[DFT (r2SCAN)] MoRe2Tc3 [P-62m]: unit cell volume = 87.78 Å³, number of formula units Z = 1
[DFT (PBE)] BAl2N3 [P3m1]: unit cell volume (6 atoms) = 54.85 Å³
[MACE-MPA-0 (machine-learned potential)] TiNiSi [P-62m] (remark: doubtful: it relaxed to a cell whose proportions differ from the given one's by over 8%): unit cell volume = 118.6 Å³, number of atoms in the cell = 9
[vdW-DF-cx] BiThTe [P4/nmm]: unit cell volume = 183.0 Å³, number of formula units Z = 2
[DFT (PBEsol)] ScInGa2O6 [R3]: unit cell volume (hexagonal axes, 30 atoms) = 323.8 Å³
[DFT (r2SCAN)] Pd7InSb2As2 [I4/mmm]: unit cell volume (24 atoms) = 464.4 Å³
[MACE-MPA-0 (machine-learned potential)] RbMg2AsSe [I-4m2]: unit cell volume (Z = 2) = 325.8 Å³
[PET-OMat-S (machine-learned potential)] Ga2Al3PSb4 [R3m]: unit cell volume (hexagonal axes) = 843.2 Å³, number of formula units Z = 3, volume per atom = 28.11 Å³
[AM05] Zr2TaVGe2 [Immm]: unit cell volume (Z = 2) = 207.1 Å³, volume per atom = 17.26 Å³
[PET-OMat-S (machine-learned potential)] Ca2ZnGe3H2 [Pm]: unit cell volume = 142.6 Å³, number of formula units Z = 1, volume per atom = 17.82 Å³
[r2SCAN+U] NiGe2O5 [P-1]: unit cell volume = 765.6 Å³, number of atoms in the cell = 80
[r2SCAN+rVV10] SbSiTe4 [P-1]: unit cell volume (48 atoms) = 1628 Å³
[r2SCAN+rVV10] K3CaY3Te7 [R3m]: unit cell volume (hexagonal axes, 42 atoms) = 1460 Å³
[DFT (PBEsol)] AuNi3Ag2Sn2 [Pmm2] (remark: doubtful: it relaxed to a cell whose proportions differ from the given one's by over 8%): unit cell volume = 120.9 Å³, number of atoms in the cell = 8
[DFT (r2SCAN)] Mo4Cr4Mn4Si23 [C2]: unit cell volume = 859.6 Å³, number of formula units Z = 2
[r2SCAN+rVV10] Ca2Lu2S5 [Amm2]: unit cell volume (Z = 4) = 820.8 Å³
[DFT (r2SCAN)] Zn2InGaO5 [P63/mmc]: unit cell volume = 211.0 Å³, number of atoms in the cell = 18, volume per atom = 11.72 Å³
[DFT (PBEsol)] LaSF [P63/mmc]: unit cell volume = 113.3 Å³, number of formula units Z = 2, volume per atom = 18.89 Å³
[r2SCAN+rVV10] BaZrF6 [P63/m]: unit cell volume (Z = 2) = 289.9 Å³, volume per atom = 18.12 Å³
[HSE06+D3] InGaSe2 [Imm2]: unit cell volume = 882.8 Å³, number of formula units Z = 8
[DFT (r2SCAN)] V4Si [Pmn21]: unit cell volume = 390.3 Å³, number of formula units Z = 6
[r2SCAN+U+rVV10] Ca7Fe2O10 [R-3m]: unit cell volume (hexagonal axes) = 751.3 Å³, number of atoms in the cell = 57
[DFT (PBEsol)] Ti2Pd2Ni2InAl [P-4m2]: unit cell volume = 114.6 Å³, number of atoms in the cell = 8
[DFT (PBEsol)] Pt2PdNi3 [P3m1]: unit cell volume (6 atoms) = 77.70 Å³, volume per atom = 12.95 Å³
[DFT (PBE)] CdZn3Se2Te2 [P-4m2]: unit cell volume = 224.0 Å³, number of atoms in the cell = 8
[r2SCANh] Ti12Sn3GeO32 [C2]: unit cell volume = 995.5 Å³, number of atoms in the cell = 96, volume per atom = 10.37 Å³
[DFT-LDA] K2ZnSn2Se6 [P4/ncc]: unit cell volume = 1211 Å³, number of atoms in the cell = 44
[DFT (r2SCAN)] LaAlF6 [Fm-3m]: unit cell volume (32 atoms) = 567.6 Å³
[r2SCAN+rVV10] Ag3Sb [Pm-3m]: unit cell volume = 75.64 Å³, number of formula units Z = 1
[r2SCAN+rVV10] K2Al2As2O7 [Cm]: unit cell volume = 427.7 Å³, number of atoms in the cell = 26
[DFT (r2SCAN)] Na3BaSi3 [P63/m]: unit cell volume = 405.3 Å³, number of formula units Z = 2, volume per atom = 28.95 Å³
[DFT (r2SCAN)] DyYNi3P3O [P4/nmm]: unit cell volume = 256.5 Å³, number of formula units Z = 2, volume per atom = 14.25 Å³